Task: estimate the PET-OMAD-S (machine-learned potential) result for RbLaSe2 [R-3m].
Answer: conventional cell volume (hexagonal axes, Z = 3) 398.1 Å³

Task: estimate the HSE result for AuSi4P2 [C2/m, #12].
Answer: cell volume V (Z = 2) 247.5 Å³ and volume per atom 17.68 Å³

Task: estimate the r²SCAN result for SrTe (strontium monotelluride) [P6_3/mmc, #194].
Answer: unit cell volume 152.9 Å³, number of atoms in the cell 4 and volume per atom 38.24 Å³

Task: estimate the r²SCAN+rVV10 result for cesium manganese iron chloride (Cs2MnFeCl6) [C2/m, #12].
Answer: unit cell volume 1043 Å³ and number of atoms in the cell 40

Q: What does r²SCAN+U give for AgCo(SeO4)2 [C2/m, #12]?
A: The unit cell volume is 318.2 Å³, the number of formula units Z is 2 and the volume per atom is 13.26 Å³.

Task: estimate the r²SCAN result for HfSiC2 [P3m1, #156].
Answer: conventional cell volume (Z = 2) 104.7 Å³

Task: estimate the r²SCAN result for Sc3Co2Ag intermetallic [P4/mmm, #123].
Answer: conventional cell volume 102.4 Å³, number of atoms in the cell 6 and volume per atom 17.06 Å³

Task: estimate the r²SCAN result for Co2Ag3Al2 [C2/m].
Answer: volume of the unit cell (14 atoms) 199.6 Å³

Q: What does SevenNet-0 (machine-learned potential) give for VBPO [P4/nmm] (remark: doubtful: it relaxed to a cell whose proportions differ from the given one's by over 8%)?
A: The unit cell volume is 94.65 Å³ and the number of formula units Z is 2.

Task: estimate the r²SCAN+rVV10 result for Y4TiF16 [P-1].
Answer: volume of the unit cell (84 atoms) 1118 Å³

Task: estimate the r²SCAN result for sodium silver scandium sulfide (NaAgSc2S4) [C2/m, #12].
Answer: cell volume V (Z = 2) 316.2 Å³

Task: estimate the r²SCAN result for CoPd2 intermetallic [Immm, #71].
Answer: unit cell volume (Z = 2) 83.34 Å³

Task: estimate the r²SCAN result for Hg2(AsO4)F [C2/c, #15].
Answer: cell volume V (64 atoms) 985.6 Å³ and volume per atom 15.40 Å³

Task: estimate the PBEsol+D3 result for BBr3 (boron bromide) [P6_3/m, #176].
Answer: unit-cell volume 224.9 Å³, number of formula units Z 2 and volume per atom 28.11 Å³

Task: estimate the r²SCAN result for Ti3Os intermetallic [Immm, #71].
Answer: unit cell volume 126.1 Å³ and number of formula units Z 2

Q: What does r²SCAN give for gold tin antimonide (AuSnSb) [R3, #146]?
A: The cell volume V (hexagonal axes) is 687.4 Å³ and the number of atoms in the cell is 27.

Task: estimate the r²SCAN result for Ti3N2 [R-3c].
Answer: unit cell volume (hexagonal axes, 30 atoms) 333.6 Å³

Task: estimate the r²SCAN result for V6TeSe [Pm-3, #200].
Answer: unit cell volume 110.6 Å³ and number of atoms in the cell 8

Q: What does r²SCAN give for Al(OH)F2 [Cmm2, #35]?
A: The conventional cell volume (Z = 8) is 455.2 Å³ and the volume per atom is 11.38 Å³.

Q: What does GGA-PBEsol give for Zr3Ta3In2 intermetallic [I4mm, #107]?
A: The unit cell volume (Z = 2) is 319.8 Å³.

Q: What does r²SCAN give for hafnium zirconium carbide (HfZr3C2) [P-3m1, #164]?
A: The unit-cell volume is 205.8 Å³ and the number of formula units Z is 2.

Q: What does EAM (force field) give for NiAg3 [P4/mmm]?
A: The unit cell volume (4 atoms) is 63.53 Å³ and the volume per atom is 15.88 Å³.

Q: What does GGA-PBEsol give for GeSi7 [R3m, #160]?
A: The unit cell volume (hexagonal axes) is 488.5 Å³ and the number of formula units Z is 3.

Q: What does r²SCAN give for Ca3In2N4 [Pnnm]?
A: The volume of the conventional unit cell (18 atoms) is 277.2 Å³.

Q: What does AM05 give for CaCd2C3N6 [C2/m, #12]?
A: The unit cell volume (Z = 2) is 328.3 Å³.

Task: estimate the r²SCAN result for iron cobalt silicide (Fe3Co4Si) [I4/mmm, #139].
Answer: conventional cell volume 179.7 Å³ and number of atoms in the cell 16

Q: What does rigid-ion Morse (force field) give for ZrTiGe2O8 [Immm, #71]?
A: The conventional cell volume (24 atoms) is 252.9 Å³ and the volume per atom is 10.54 Å³.

Q: What does GGA-PBEsol give for Ti4C3 [R-3m]?
A: The cell volume V (hexagonal axes) is 259.3 Å³ and the number of formula units Z is 3.

Task: estimate the PET-OMAD-S (machine-learned potential) result for In4P3Sb [Amm2, #38].
Answer: cell volume V 440.5 Å³ and number of atoms in the cell 16

Task: estimate the GGA-PBE result for LuBi2O4Cl [P4/mmm, #123].
Answer: unit cell volume (8 atoms) 135.9 Å³ and volume per atom 16.99 Å³

Task: estimate the GGA-PBEsol result for Cu3VSSe3 [R3m, #160].
Answer: volume of the unit cell (hexagonal axes, Z = 3) 488.4 Å³

Task: estimate the MACE-MPA-0 (machine-learned potential) result for lanthanum aluminum silicide (La2AlSi) [Amm2, #38].
Answer: unit cell volume 215.5 Å³, number of atoms in the cell 8 and volume per atom 26.94 Å³